{"compound": "MnPd6Pt", "space_group": "Fm-3m", "method": "r2SCAN", "average atomic basin volume of manganese from Bader analysis [Å^3]": 10.8, "average atomic basin volume of palladium from Bader analysis [Å^3]": 15.3, "average atomic basin volume of platinum from Bader analysis [Å^3]": 16.9}